| Crystal | Symmetry | Theory | Result |
|---|---|---|---|
| As3Sb4 | R-3m, no. 166 | r2SCAN+rVV10 | unscreened Drude ħω_p 2.11 eV; lowest plasmon excitation energy 16.85 eV; αs (opaque sample) 36 %; visible light transmission (VLT) through a 10 nm film 10 %; spectral width of the hyperbolic regime 0.00 eV; average interband dielectric loss factor ε″ over the 800–2500 nm band 49 |
| BPdPt2 | Cmcm, no. 63 | r²SCAN | unscreened Drude ħω_p 5.03 eV; smallest eigenvalue of the unscreened plasma frequency tensor 4.55 eV; −Re(ε)/Im(ε) at a wavelength of 633 nm 0.32; αs (opaque sample) 36 %; visible light transmission (VLT) through a 10 nm film 24 %; average interband dielectric loss factor ε″ over the 800–2500 nm band 44 |
| Ga3Nb2Ru | P6_3/mmc, no. 194 | r²SCAN | unscreened Drude ħω_p 3.30 eV; smallest eigenvalue of the unscreened plasma frequency tensor 3.19 eV; lowest plasmon excitation energy 18.82 eV; αs (opaque sample) 44 %; visible light transmission (VLT) through a 10 nm film 21 %; spectral width of the hyperbolic regime 0.00 eV |
| YCrB4-type AlB4Tm | - | r²SCAN | unscreened Drude ħω_p 4.19 eV; smallest eigenvalue of the unscreened plasma frequency tensor 3.28 eV; lowest plasmon excitation energy 19.94 eV; −Re(ε)/Im(ε) at a wavelength of 633 nm 0.06; αs (opaque sample) 46 % |